Computed values

compound	space group	method	result
ZnAlBiTe	P3m1	r2SCAN+rVV10	volume of the conventional unit cell (Z = 1) 120.1 Å³
Ni6BAs2	P-62m	PBEsol	volume of the conventional unit cell (9 atoms) 96.57 Å³
AuTlO2	P6_3/mmc	PBE	volume of the conventional unit cell 137.2 Å³; number of atoms in the cell 8
β-alumina (NaAl11O17)	-	r2SCAN+rVV10	volume of the conventional unit cell (Z = 2) 609.0 Å³
Ti6Al2P	P-62m	PBEsol	volume of the conventional unit cell (Z = 1) 142.6 Å³
SrHfNb2O8	Cm	SevenNet-0+D3(BJ) (machine-learned potential)	volume of the conventional unit cell 331.5 Å³; number of formula units Z 2
SrAgAl2Si	Imm2	HSE06	volume of the conventional unit cell 208.7 Å³; number of formula units Z 2
breithauptite (NiSb)	P63/mmc	r2SCAN	volume of the conventional unit cell (Z = 2) 68.47 Å³
Zr4VOs5	P4/m	PBE	volume of the conventional unit cell 169.1 Å³; number of formula units Z 1; volume per atom 16.91 Å³
Ti2VC3	Immm	PBEsol	volume of the conventional unit cell (Z = 2) 113.6 Å³; volume per atom 9.464 Å³
GaTi4S8	F-43m	PBE	volume of the conventional unit cell (Z = 4) 1007 Å³; volume per atom 19.37 Å³
ordered In0.25Al0.75Sb	Amm2	LDA	volume of the conventional unit cell 474.1 Å³; number of atoms in the cell 16
PuZn2	Fd-3m	r2SCAN	volume of the conventional unit cell 451.8 Å³; number of formula units Z 8; volume per atom 18.82 Å³
spinel ZnIn2O4	Fd-3m	HSE06	volume of the conventional unit cell (Z = 8) 710.6 Å³; volume per atom 12.69 Å³
ZrTe2	P-3m1	r2SCAN	volume of the conventional unit cell 384.7 Å³; number of atoms in the cell 12; volume per atom 32.06 Å³
Hf3Nb3SnSi	R-3	MACE-MPA-0 (machine-learned potential)	volume of the conventional unit cell (hexagonal axes) 903.5 Å³; number of formula units Z 6; volume per atom 18.82 Å³